Calculated properties

Within EAM (force field), L12 Ni3Fe [Pm-3m] is found to have a unit cell volume (Z = 1) of 41.47 Å³.
Within AM05, KNaZrCl6 [I-4] is found to have a unit cell volume of 533.0 Å³ and a number of atoms in the cell of 18.
fcc Li was studied in r2SCAN+D4, where its volume of the conventional unit cell (4 atoms) equals 83.67 Å³.
Within r2SCAN+rVV10, CuCoIn2Se5 [P1] is found to have a unit-cell volume (Z = 8) of 1702 Å³.